Computed values

| compound | space group | functional | result |
|---|---|---|---|
| Ti2Co intermetallic | I4/mcm | MS-B86bl | volume of the unit cell (Z = 4) 177.9 Å³; volume per atom 14.83 Å³ |
| TaWAl6 intermetallic | P4/mmm | LDA | volume of the unit cell 119.7 Å³; number of atoms in the cell 8 |
| ordered Al0.5In0.5As | P-3m1 | LDA | volume of the unit cell (8 atoms) 189.4 Å³ |
| As4N6O | Pnnm | MACE-MPA-0 (machine-learned potential) | volume of the unit cell 393.1 Å³; number of formula units Z 2 |
| Sc3Zr | P4/mmm | r²SCAN | volume of the unit cell 97.82 Å³; number of atoms in the cell 4 |
| Ge2BiSb3Se8 | Pm | r²SCAN+rVV10 | volume of the unit cell 369.3 Å³; number of atoms in the cell 14 |
| Rb2PtC2 (rubidium platinum carbide) | P-3m1 | PET-OMat-S (machine-learned potential) | volume of the unit cell (Z = 1) 135.6 Å³ |
| Bi2Te3 | C2/m | r²SCAN+D3(BJ) | volume of the unit cell 693.8 Å³; number of atoms in the cell 20; volume per atom 34.69 Å³ |
| Li2SnSiS4 | I-42m | r²SCAN+rVV10 | volume of the unit cell 313.6 Å³; number of formula units Z 2 |
| Sn3P2Se6 | P-3 | r²SCAN+rVV10 | volume of the unit cell 296.2 Å³; number of atoms in the cell 11 |
| ordered YPt2In0.5Ga0.5 | P-3m1 | r²SCAN | volume of the unit cell 155.9 Å³; number of atoms in the cell 8; volume per atom 19.49 Å³ |
| ordered Al0.25In0.75P0.25As0.75 | Amm2 | PBE | volume of the unit cell (16 atoms) 434.8 Å³; volume per atom 27.17 Å³ |
| Cs2SmYS4 (cesium samarium yttrium sulfide) | P2/m | r²SCAN+rVV10 | volume of the unit cell 234.4 Å³; number of formula units Z 1; volume per atom 29.30 Å³ |
| TiSiC2 | P3m1 | PBE | volume of the unit cell (Z = 2) 94.52 Å³ |
| ordered Zn0.5Cd0.5O | P4/mmm | PBEsol | volume of the unit cell 45.98 Å³; number of atoms in the cell 4 |
| SrAu2BiF8 | P-1 | r²SCAN | volume of the unit cell 193.9 Å³; number of formula units Z 1 |
| Zn2SeTe | P-4m2 | PBEsol | volume of the unit cell 100.5 Å³; number of formula units Z 1 |
| indium disilicate (In2Si2O7) | C2/m | r²SCAN | volume of the unit cell (Z = 2) 264.7 Å³ |
| SrCdC2N4 | P2/m | PET-OMAD-S (machine-learned potential) | volume of the unit cell (Z = 1) 117.9 Å³ |
| HfPtS2Se2 | P-3m1 | HSE06+D3(BJ) | volume of the unit cell 125.5 Å³; number of formula units Z 1 |
| Ca2Ir2O7 (calcium iridium oxide) | Fd-3m | r²SCAN | volume of the unit cell 1058 Å³; number of formula units Z 8; volume per atom 12.02 Å³ |
| Ta3SnSe6 (tantalum tin selenide) | P63/mcm | MACE-MPA-0 (machine-learned potential) | volume of the unit cell 484.7 Å³; number of formula units Z 2 |
| Lu2Rh5B4 (lutetium rhodium boride) | Fmmm | PBEsol | volume of the unit cell 570.5 Å³; number of formula units Z 4; volume per atom 12.97 Å³ |
| Li2SO4·H2O | P21 | MS2 | volume of the unit cell 205.4 Å³; number of formula units Z 2 |
| La2PbSiO6 | I4/m | MACE-MPA-0 (machine-learned potential) | volume of the unit cell (20 atoms) 274.8 Å³; volume per atom 13.74 Å³ |
| Al4P3As | P-4m2 | r²SCAN | volume of the unit cell 168.4 Å³; number of formula units Z 1 |
| NbIrSi (niobium iridium silicide) | F-43m | PBEsol | volume of the unit cell 204.5 Å³; number of atoms in the cell 12 |
| PbSiO3 | Pm-3m | HSE06 | volume of the unit cell 50.71 Å³; number of atoms in the cell 5 |
| FeCo5 intermetallic | P2/m | EAM (force field) | volume of the unit cell 67.22 Å³; number of formula units Z 1 |
| In2AlAs3 | I-4m2 | MACE-MPA-0 (machine-learned potential) | volume of the unit cell (12 atoms) 328.7 Å³ |
| CdZn2Se3 (cadmium zinc selenide) | Cc | LDA | volume of the unit cell 565.4 Å³; number of atoms in the cell 24; volume per atom 23.56 Å³ |
| C14H21NO3Si | P-1 | r²SCAN+rVV10 | volume of the unit cell 735.2 Å³; number of atoms in the cell 80 |